Calculated properties

Formula & Space group & Theory & Result \\
\hline
Ba-Ag-Ga compound BaAg2Ga6 & Immm & r²SCAN & average QTAIM charge of Ba 1.25 e; average QTAIM charge of Ag -0.15 e; average QTAIM charge of Ga -0.16 e \\
Ba-Pt-Au compound Ba6Pt3Au & P21/m & r²SCAN & 5p-projected electron count per Ba site in the occupied bands 6.0; DOS-weighted average of E − EF over occupied Ba 5p states -14.12 eV; 5d-projected electron count per Pt site in the occupied bands 9.5; DOS-weighted average of E − EF over occupied Pt 5d states -2.88 eV; 5d-projected electron count per Au site in the occupied bands 9.9; DOS-weighted average of E − EF over occupied Au 5d states -4.48 eV \\